Simulation summary

Nb2MoRu in Fm-3m / Meep, on r2SCAN / dense-line contrast of the mask 90.8 % / best focus (BF) difference between two pitches on the photomask 13.8 nm